DFT results

* CoAl5(BO3)6 (P-3): DFT (r2SCAN) elastic shear modulus 154 GPa, Young's modulus 377 GPa
* SrLaMnTiO6 (P1): r2SCAN+U elastic shear modulus 76.8 GPa, Young's modulus 199 GPa, Poisson's ratio 0.30, ρ 5.84 g/cm³, bulk modulus 162 GPa, AU 0.28
* Y2RhAuAl4 (Amm2): DFT (r2SCAN) elastic shear modulus 56.1 GPa, Young's modulus 141 GPa, Poisson's ratio 0.26, ρ 6.34 g/cm³, bulk modulus 94.3 GPa, AU 0.64
* CsKHfMoN4 (P213): DFT (r2SCAN) elastic shear modulus 29 GPa, Young's modulus 75 GPa
* BaLaTi2O5 (P4/mmm): r2SCAN+U elastic shear modulus 81.1 GPa, Young's modulus 207 GPa, Poisson's ratio 0.28, ρ 6.13 g/cm³, bulk modulus 149 GPa, AU 0.21
* YCo3Sn2 (P6/mmm): DFT (r2SCAN) elastic shear modulus 69.8 GPa, Young's modulus 174 GPa, Poisson's ratio 0.24, ρ 7.94 g/cm³, bulk modulus 112 GPa, AU 0.12
* Zr3Os3Si2B (P-62m): DFT (r2SCAN) elastic shear modulus 132 GPa, Young's modulus 333 GPa
* Y4MgZnAl2 (R-3m): DFT (r2SCAN) elastic shear modulus 42.0 GPa, Young's modulus 103 GPa, Poisson's ratio 0.22, ρ 4.31 g/cm³, bulk modulus 61.7 GPa, AU 1.3
* Cu2P (Fm-3m): DFT (r2SCAN) elastic shear modulus 50.5 GPa, Young's modulus 134 GPa, Poisson's ratio 0.33, ρ 6.50 g/cm³, bulk modulus 132 GPa, AU 0.25; vs experiment: Cu2P (phase not stated): density 6.4 g/cm³
* Sc2FeZn3 (R-3m): DFT (r2SCAN) elastic shear modulus 52.0 GPa, Young's modulus 132 GPa, Poisson's ratio 0.27, ρ 5.84 g/cm³, bulk modulus 93.7 GPa, AU 0.13
* rock salt yttrium phosphide: DFT (r2SCAN) elastic shear modulus 64.6 GPa, Young's modulus 156 GPa, Poisson's ratio 0.21, ρ 4.34 g/cm³, bulk modulus 90.2 GPa, AU 0.35; vs experiment: density 4.32 g/cm³ (X-ray)
* lithium nickel vanadate (P4_122): r2SCAN+U elastic shear modulus 73 GPa, Young's modulus 185 GPa
* Ti6GaC (R-3): DFT (r2SCAN) elastic shear modulus 61.1 GPa, Young's modulus 158 GPa, Poisson's ratio 0.29, ρ 4.93 g/cm³, bulk modulus 128 GPa, AU 0.67
* Ba3Mg4Si4 (Immm): DFT (r2SCAN) elastic shear modulus 34.4 GPa, Young's modulus 82.6 GPa, Poisson's ratio 0.20, ρ 3.61 g/cm³, bulk modulus 45.7 GPa, AU 0.12
* Ba2LaRh (P4/nmm): DFT (r2SCAN) elastic shear modulus 10.0 GPa, Young's modulus 25.4 GPa, Poisson's ratio 0.27, ρ 4.93 g/cm³, bulk modulus 17.8 GPa, AU 0.40
* Sr2PdSn (Amm2): DFT (r2SCAN) elastic shear modulus 11.7 GPa, Young's modulus 31.6 GPa, Poisson's ratio 0.35, ρ 5.16 g/cm³, bulk modulus 34.8 GPa, AU 1.0
* La2CuAgSi2 (P-6m2): DFT (r2SCAN) elastic shear modulus 44.5 GPa, Young's modulus 113 GPa, Poisson's ratio 0.27, ρ 6.18 g/cm³, bulk modulus 81.6 GPa, AU 0.31
* RbGd2CuTe4 (Cmcm): DFT (r2SCAN) elastic shear modulus 19 GPa, Young's modulus 49 GPa
* NiGeO3 (R-3): r2SCAN+U+rVV10 elastic shear modulus 108 GPa, Young's modulus 278 GPa
* Cu2MoO5 (C2/m): r2SCAN+U elastic shear modulus 23 GPa, Young's modulus 62 GPa
* Sc3O (P6_3/mcm): DFT (r2SCAN) elastic shear modulus 55.0 GPa, Young's modulus 136 GPa, Poisson's ratio 0.24, ρ 3.42 g/cm³, bulk modulus 86.6 GPa, AU 0.23
* BiCrNbO6 (Cmm2): r2SCAN+U elastic shear modulus 83.5 GPa, Young's modulus 218 GPa, Poisson's ratio 0.30, ρ 6.81 g/cm³, bulk modulus 184 GPa, AU 2.0
* Ta2W5 (I4/mmm): DFT (r2SCAN) elastic shear modulus 130 GPa, Young's modulus 339 GPa
* Ho2Cu2O5 (Pna2_1): DFT (r2SCAN) elastic shear modulus 55 GPa, Young's modulus 146 GPa